Calculated properties

We ran DFT-r2SCAN on Gd3TaO7 (gadolinium tantalum oxide) (space group Cmcm, No. 63) and found that its bulk modulus is 147 GPa.

We ran vdW-DF3-opt2 on NaCl-type cadmium telluride ((111) in-plane biaxial strain of +1.5%) and found that its N(E) within ~0.2 eV of EF is 0.485 states/eV per atom, its mean magnitude of the group velocity on the Fermi surface is 5.477 10⁵ m/s, its strain energy is 2.234 meV/atom and its average in-plane stress (tensile positive) is 1.001 GPa.

We ran PBEsol+D3(BJ)+SOC on intermetallic Ba2SrIn (space group P4/mmm, No. 123) and found that its theoretical VBM–CBM gap is 0.00 eV.

When a substitutional cobalt impurity at the molybdenum site in Y2Mo4O15 (yttrium molybdenum oxide) (space group P2_1/c, No. 14) (on the 4e position, fractional coordinates 0.12, 0.1, 0.16) is calculated with r²SCAN with HSE06 band edges, the E_ZPL (electron capture, initial charge 0) is 2.70 eV, the structural relaxation energy after a defect of charge 0 captures an electron is 0.98 eV, the average phonon energy ⟨ħω⟩ for electron trapping at a defect of charge 0 is 77 meV, the lower bound to the Huang-Rhys S factor for electron capture at a centre in charge state 0 is 12.6, the classical activation energy for non-radiative electron capture by a centre of charge 0 is 0.77 eV and the vertical emission energy for radiative electron capture by the 0 state is 1.73 eV.

When RbRhSe2 (rubidium rhodium selenide) (space group R-3m, No. 166) is calculated with DFT (LDA) (remark: doubtful: it includes the strain energy of another functional's geometry), the heat of formation is -0.74 eV per atom.

When a (0001)-oriented intermetallic IrRh3Cu3 surface (space group P6_3/m, No. 176) (4.3-Å-thick slab) is calculated with r²SCAN+SOC, the N(E) within ~0.2 eV of EF is 1.193 states/eV per atom.

When CsTlW2O8 (cesium thallium tungsten oxide) (space group P-3m1, No. 164) is calculated with DFT-r2SCAN, the density of states effective mass for electrons is 5.8 mₑ, the effective density of states for electrons at T = 300 K is 3.5e+20 per cm³, the energy of the next conduction band above the lowest one is 1.76 eV, the hole eff. mass is 4.5 mₑ, the density of states effective mass of holes is 15 mₑ and the effective density of states in the valence band at 300 K is 1.4e+21 per cm³.

We ran DFT-r2SCAN on intermetallic VCr2Mn (space group Immm, No. 71) and found that its heat of formation is -0.08 eV per atom.

When SrIn2P2(0001) [P6_3/mmc] on Ge2Sb2Te5(0001) [P-3m1], fit 2 is calculated with r²SCAN+rVV10, the work of separation is 0.699 J m-2 and the shortest distance across the interface is 2.93 Å.

When intermetallic BaCa14Mg (space group Amm2, No. 38) is calculated with DFT-r2SCAN, the saturation magnetisation μ_0M_s is 0.006 T.

We ran r²SCAN+rVV10 on C8H24Cl2N4 (space group P2_1/c, No. 14) and found that its stiffness coefficient c44 is 6.6 GPa, its stiffness coefficient c55 is 9.8 GPa, its stiffness coefficient c66 is 5.8 GPa, its stiffness coefficient c15 is -2.0 GPa, its stiffness coefficient c25 is -3.4 GPa and its stiffness coefficient c35 is -1.4 GPa.

When potassium metaborate (space group R-3c, No. 167) is calculated with DFT-HSE06, the theoretical Eg (direct) is 5.98 eV.

We ran r²SCAN with HSE06 band edges on interstitial hydrogen in changchengite (BiIrS) (optimal growth conditions for forming the defect) and found that its formation energy ΔEf with the Fermi level at the center of the bandgap is 1.57 eV.

When ZrSiS(001) [P4/nmm] on MnPt(001) [P4/mmm] is calculated with r²SCAN+rVV10, the work of separation is 1.66 J m-2, the shortest distance across the interface is 2.30 Å and the CPD is -0.292 eV.

When Ta2V4O9 (tantalum vanadium oxide) (space group R-3c, No. 167) is calculated with r²SCAN+U, the ΔE vs. competing phases is 49 meV/atom.

When AgO7Se2Ta (space group Cmcm, No. 63) is calculated with r²SCAN+rVV10, the percent change in lattice parameter a per 1% change in volume is 0.45, the Δb/b (%) per 1% ΔV/V is 0.44 and the axial strain εc (%) at a volume strain of 1% is 0.12.

We ran r²SCAN+rVV10 on Mo2SeTe7W2 (space group Cm, No. 8) ((100) in-plane biaxial strain of -1%) and found that its cell volume per atom is 24.8 Å³ per atom.

When n-type conduction in LuO4Y (space group Cm, No. 8) is calculated with r²SCAN + spin-orbit coupling, the maximum power factor divided by relaxation time at 300 K is 26 ×10¹⁰ W/(m K² s), the maximum power factor divided by relaxation time at 600 K is 44 ×10¹⁰ W/(m K² s) and the maximum power factor divided by relaxation time at 900 K is 51 ×10¹⁰ W/(m K² s).

We ran DFT-r2SCAN on Al2FeHf2Ir2Mg (space group P-4m2, No. 115) and found that its Al quadrupolar coupling magnitude is 0.675 MHz and its highest NQR transition frequency for Al is 0.203 MHz.

When Li4MnO4 (space group P-1) is calculated with r²SCAN+U, the me* (5° from [100]) is 0.71 mₑ and the electron mass 5° off the ab-plane normal is 2.1 mₑ.

We ran PBEsol+DMFT on ClCuLaO7Sb2 (space group P4/mmm, No. 123) (external pressure of 6 GPa) and found that its long-time d-shell moment in the paramagnet (maximum over sites) is 0.863 μB and its largest instantaneous d-electron local moment is 0.945 μB.

We ran DFT-HSE06 on Ca2ZrSe4 (calcium zirconium selenide) (space group Pbam, No. 55) and found that its electronic part of the relative permittivity (εel) is 6.71, its index of refraction is 2.59, its refractive index anisotropy (Δn) is 0.245, its sub-gap reflectivity R is 0.196 and its electronic polarisability is 28.2 Å³ per formula unit.

We ran DFT-r2SCAN on MoFe2Ni (space group I-4m2) and found that its real relative permittivity (n² − k²) at 633 nm is 9.0 and its ε2 at 633 nm is 33.

We ran rev-vdW-DF2 on chalcopyrite copper aluminum telluride and found that its heat of formation is -0.32 eV per atom.